When free carriers (electrons) in PdV$_2$O$_6$ [#15] is calculated with HSE06+SOC, the maximum PF/τ at 300 K is 4.7 ×10¹⁰ W/(m K² s), the maximum PF/τ at 600 K is 9.6 ×10¹⁰ W/(m K² s) and the maximum PF/τ at 900 K is 12 ×10¹⁰ W/(m K² s).

We ran r2SCAN+SOC on free carriers (electrons) in Ag$_2$CdSnS$_4$ [#6] (remark: The undoped crystal's own electrons and holes change the coefficient by 10 μV/K or more up to 10¹⁹ per cm³ at 300 K, up to 10¹⁹ at 600 K and up to 10²⁰ at 900 K, and the second set's often at heavier doping and lower temperature too. Those values hang on the gap, and on giving electrons and holes the same relaxation time. r2SCAN can close a real gap. HSE06 gives these bands a gap of 0.41 eV) and found that its peak τ-scaled power factor σS²/τ at 900 K under the constraint abs(S) ≥ 100 μV K⁻¹ is 13 ×10¹⁰ W/(m K² s).

When free carriers (electrons) in K$_2$Sn$_2$S$_5$ [#15] is calculated with r2SCAN+SOC, the maximum PF/τ at 300 K is 9.6 ×10¹⁰ W/(m K² s), the maximum PF/τ at 600 K is 26 ×10¹⁰ W/(m K² s) and the maximum PF/τ at 900 K is 39 ×10¹⁰ W/(m K² s).

When free carriers (electrons) in low-BaSi$_2$O$_5$ is calculated with r2SCAN+SOC, the maximum PF/τ at 300 K is 2.8 ×10¹⁰ W/(m K² s), the maximum PF/τ at 600 K is 8.1 ×10¹⁰ W/(m K² s) and the maximum PF/τ at 900 K is 14 ×10¹⁰ W/(m K² s).

We ran HSE06+SOC on free carriers (electrons) in ZnInAlTeSe$_3$ [#1] and found that its maximum PF/τ at 300 K is 3.5 ×10¹⁰ W/(m K² s), its maximum PF/τ at 600 K is 14 ×10¹⁰ W/(m K² s) and its maximum PF/τ at 900 K is 29 ×10¹⁰ W/(m K² s).

When p-type carriers in IrSiS [#14] is calculated with HSE06+SOC, the peak τ-scaled power factor σS²/τ at 300 K under the constraint abs(S) ≥ 100 μV K⁻¹ is 18 ×10¹⁰ W/(m K² s).

When p-type carriers in rock-salt CaS [#225] is calculated with HSE06+SOC, the maximum PF/τ at 300 K is 8.9 ×10¹⁰ W/(m K² s), the maximum PF/τ at 600 K is 28 ×10¹⁰ W/(m K² s) and the maximum PF/τ at 900 K is 51 ×10¹⁰ W/(m K² s).

We ran HSE06+SOC on p-type carriers in Sn$_3$Se$_2$S$_2$ [#12] and found that its maximum PF/τ at 300 K is 6.1 ×10¹⁰ W/(m K² s), its maximum PF/τ at 600 K is 14 ×10¹⁰ W/(m K² s) and its maximum PF/τ at 900 K is 21 ×10¹⁰ W/(m K² s).

We ran HSE06+SOC on electrons in LiGaO2 [Pna21] and found that its maximum PF/τ at 300 K is 2.7 ×10¹⁰ W/(m K² s), its maximum PF/τ at 600 K is 7.5 ×10¹⁰ W/(m K² s) and its maximum PF/τ at 900 K is 13 ×10¹⁰ W/(m K² s).

When p-type carriers in tetragonal AgInSe$_2$ is calculated with HSE06+SOC, the maximum PF/τ at 300 K is 7.0 ×10¹⁰ W/(m K² s), the maximum PF/τ at 600 K is 25 ×10¹⁰ W/(m K² s) and the maximum PF/τ at 900 K is 45 ×10¹⁰ W/(m K² s).

When p-type carriers in orthorhombic RuB$_2$ is calculated with r2SCAN+SOC (remark: The undoped crystal's own electrons and holes change the coefficient by 10 μV/K or more up to 10²¹ per cm³ at 300 K, up to 10²¹ at 600 K and up to 10²¹ at 900 K, and the second set's often at heavier doping and lower temperature too. Those values, of which some even have their sign reversed, hang on the overlap, and on giving electrons and holes the same relaxation time. r2SCAN can close a real gap. HSE06 gives these bands no gap), the maximum PF/τ at 300 K is 0.024 ×10¹⁰ W/(m K² s) and the maximum PF/τ at 600 K is 0.018 ×10¹⁰ W/(m K² s).

We ran r2SCAN+SOC on free carriers (electrons) in Ag$_2$CdO$_4$ [#88] (remark: The undoped crystal's own electrons and holes change the coefficient by 10 μV/K or more up to 10¹⁹ per cm³ at 900 K, and the second set's often at heavier doping and lower temperature too. Those values hang on the gap, and on giving electrons and holes the same relaxation time. r2SCAN usually makes a gap too narrow. HSE06 gives these bands a gap of 2.15 eV) and found that its maximum PF/τ at 300 K is 7.7 ×10¹⁰ W/(m K² s), its maximum PF/τ at 600 K is 19 ×10¹⁰ W/(m K² s) and its maximum PF/τ at 900 K is 28 ×10¹⁰ W/(m K² s).

We ran r2SCAN+SOC on free carriers (electrons) in WTeO$_6$ [#148] and found that its maximum PF/τ at 300 K is 10 ×10¹⁰ W/(m K² s), its maximum PF/τ at 600 K is 27 ×10¹⁰ W/(m K² s) and its maximum PF/τ at 900 K is 46 ×10¹⁰ W/(m K² s).

When p-type carriers in Sn$_3$O$_4$ [#135] is calculated with r2SCAN+SOC, the maximum PF/τ at 300 K is 14 ×10¹⁰ W/(m K² s), the maximum PF/τ at 600 K is 29 ×10¹⁰ W/(m K² s) and the maximum PF/τ at 900 K is 37 ×10¹⁰ W/(m K² s).

When p-type carriers in Cs$_3$ReO$_5$ [#63] is calculated with r2SCAN+SOC (remark: The holes are so heavy that they may hop rather than move in bands, which the calculation assumes), the maximum PF/τ at 900 K is 3.6 ×10¹⁰ W/(m K² s).

We ran r2SCAN+SOC on free carriers (electrons) in CuCdGaS$_3$ [#8] (remark: The undoped crystal's own electrons and holes change the coefficient by 10 μV/K or more up to 10¹⁸ per cm³ at 900 K, and the second set's often at heavier doping and lower temperature too. Those values hang on the gap, and on giving electrons and holes the same relaxation time. r2SCAN usually makes a gap too narrow. HSE06 gives these bands a gap of 1.42 eV) and found that its maximum PF/τ at 300 K is 1.5 ×10¹⁰ W/(m K² s), its maximum PF/τ at 600 K is 4.1 ×10¹⁰ W/(m K² s) and its maximum PF/τ at 900 K is 7.8 ×10¹⁰ W/(m K² s).

We ran r2SCAN+SOC on p-type carriers in Zn$_4$O$_3$S [#121] and found that its maximum PF/τ at 300 K is 21 ×10¹⁰ W/(m K² s), its maximum PF/τ at 600 K is 56 ×10¹⁰ W/(m K² s) and its maximum PF/τ at 900 K is 82 ×10¹⁰ W/(m K² s).

When free carriers (electrons) in BaC$_2$S$_2$O$_6$F$_6$ [#15] is calculated with HSE06+SOC, the maximum PF/τ at 300 K is 9.7 ×10¹⁰ W/(m K² s), the maximum PF/τ at 600 K is 18 ×10¹⁰ W/(m K² s) and the maximum PF/τ at 900 K is 22 ×10¹⁰ W/(m K² s).

When p-type carriers in Ba$_2$Si [#62] is calculated with HSE06+SOC, the peak τ-scaled power factor σS²/τ at 300 K under the constraint abs(S) ≥ 100 μV K⁻¹ is 3.8 ×10¹⁰ W/(m K² s).

When p-type carriers in AgCuAl$_2$S$_4$ [#121] is calculated with HSE06+SOC, the maximum PF/τ at 300 K is 11 ×10¹⁰ W/(m K² s), the maximum PF/τ at 600 K is 37 ×10¹⁰ W/(m K² s) and the maximum PF/τ at 900 K is 53 ×10¹⁰ W/(m K² s).

When holes in La4TiO4Se4 [C2/m] is calculated with HSE06+SOC, the maximum PF/τ at 300 K is 14 ×10¹⁰ W/(m K² s), the maximum PF/τ at 600 K is 21 ×10¹⁰ W/(m K² s) and the maximum PF/τ at 900 K is 24 ×10¹⁰ W/(m K² s).

We ran r2SCAN+SOC on free carriers (electrons) in MoO$_3$ [#161] and found that its maximum PF/τ at 300 K is 20 ×10¹⁰ W/(m K² s), its maximum PF/τ at 600 K is 52 ×10¹⁰ W/(m K² s) and its maximum PF/τ at 900 K is 70 ×10¹⁰ W/(m K² s).

We ran r2SCAN+SOC on free carriers (electrons) in InAsO$_3$ [#160] and found that its maximum PF/τ at 300 K is 2.9 ×10¹⁰ W/(m K² s), its maximum PF/τ at 600 K is 8.0 ×10¹⁰ W/(m K² s) and its maximum PF/τ at 900 K is 14 ×10¹⁰ W/(m K² s).

When free carriers (electrons) in Mg$_2$CdSe$_3$ [#9] is calculated with HSE06+SOC, the maximum PF/τ at 300 K is 1.8 ×10¹⁰ W/(m K² s), the maximum PF/τ at 600 K is 4.9 ×10¹⁰ W/(m K² s) and the maximum PF/τ at 900 K is 8.7 ×10¹⁰ W/(m K² s).